DFT results

Q: What does r2SCAN + spin-orbit coupling give for V2FeRh3 (space group Cmmm)?
A: The orbital moment μ$_L$ of V for b-axis magnetisation is -0.016 μB and the orbital contribution to the V magnetic moment with spins oriented along the c axis is -0.008 μB.

Task: estimate the r2SCAN + spin-orbit coupling result for tetragonal GaZnCo$_2$ (space group P4/mmm, no. 123).
Answer: Co orbital magnetic moment (spin quantization axis along a) 0.077 μB

Task: estimate the r2SCAN + spin-orbit coupling result for SrCo2Ga2B (space group P4/mmm).
Answer: orbital contribution to the B magnetic moment with spins oriented along the c axis -0.003 μB and B orbital magnetic moment (spin quantization axis along a) 0.001 μB

Q: What does r2SCAN + spin-orbit coupling give for Ti2NiPd9 (space group P4/mmm)?
A: The orbital contribution to the Ni magnetic moment with spins oriented along the c axis is 0.086 μB and the Ni orbital magnetic moment (spin quantization axis along a) is 0.093 μB.

Q: What does r2SCAN + spin-orbit coupling give for tetragonal FeTi$_2$Hf$_8$Sb$_5$ (space group I422, no. 97)?
A: The orbital contribution to the Hf magnetic moment with spins oriented along the c axis is 0.003 μB, the orbital contribution to the Fe magnetic moment with spins oriented along the c axis is 0.071 μB and the Fe orbital magnetic moment (spin quantization axis along a) is 0.083 μB.

Q: What does r2SCAN + spin-orbit coupling give for trigonal Eu$_2$H$_3$Br (space group P$\bar{3}$m1, no. 164)?
A: The Eu orbital magnetic moment (spin quantization axis along a) is -0.055 μB.

Q: What does r2SCAN + spin-orbit coupling give for trigonal Cr$_2$MnSrO$_8$ (space group P$\bar{3}$m1, no. 164)?
A: The orbital contribution to the Mn magnetic moment with spins oriented along the c axis is -0.002 μB, the orbital contribution to the Cr magnetic moment with spins oriented along the c axis is -0.003 μB, the Mn orbital magnetic moment (spin quantization axis along a) is -0.003 μB and the Cr orbital magnetic moment (spin quantization axis along a) is -0.001 μB.

Task: estimate the r2SCAN + spin-orbit coupling result for tetragonal NiCo$_4$ (space group I4/m, no. 87).
Answer: orbital contribution to the Co magnetic moment with spins oriented along the c axis 0.071 μB, orbital contribution to the Ni magnetic moment with spins oriented along the c axis 0.038 μB and Co orbital magnetic moment (spin quantization axis along a) 0.073 μB

Q: What does r2SCAN + spin-orbit coupling give for L12 Fe$_3$Ge?
A: The Fe orbital magnetic moment (spin quantization axis along a) is 0.050 μB.

Q: What does r2SCAN + spin-orbit coupling give for tetragonal GeV$_4$Se$_8$ (space group I$\bar{4}$m2, no. 119)?
A: The orbital contribution to the V magnetic moment with spins oriented along the c axis is -0.020 μB and the V orbital magnetic moment (spin quantization axis along a) is -0.021 μB.

Q: What does r2SCAN + spin-orbit coupling give for hexagonal Ni$_6$VTi (space group P$\bar{6}$m2, no. 187)?
A: The orbital contribution to the V magnetic moment with spins oriented along the c axis is -0.016 μB.

Q: What does r2SCAN + spin-orbit coupling give for rhombohedral InZnFe$_6$N$_2$ (space group R$\bar{3}$m, no. 166)?
A: The In orbital magnetic moment (spin quantization axis along a) is 0.000 μB.

Task: estimate the r2SCAN + spin-orbit coupling result for Fe2Co2Al (space group R-3m).
Answer: orbital contribution to the Co magnetic moment with spins oriented along the c axis 0.056 μB and Co orbital magnetic moment (spin quantization axis along a) 0.057 μB

Task: estimate the r2SCAN + spin-orbit coupling result for tetragonal Rh$_3$Fe$_2$Mg (space group P4/mmm, no. 123).
Answer: orbital contribution to the Fe magnetic moment with spins oriented along the c axis 0.050 μB

Task: estimate the r2SCAN + spin-orbit coupling result for orthorhombic NiMn$_3$V$_4$ (space group Pmmm, no. 47).
Answer: Ni orbital magnetic moment (spin quantization axis along a) 0.014 μB

Q: What does r2SCAN + spin-orbit coupling give for tetragonal Ni$_2$CoTa (space group I4/mmm, no. 139)?
A: The orbital contribution to the Co magnetic moment with spins oriented along the c axis is 0.078 μB, the orbital contribution to the Ni magnetic moment with spins oriented along the c axis is 0.019 μB, the Co orbital magnetic moment (spin quantization axis along [1 $\bar{1}$ 0]) is 0.045 μB and the Ni orbital magnetic moment (spin quantization axis along [1 $\bar{1}$ 0]) is 0.015 μB.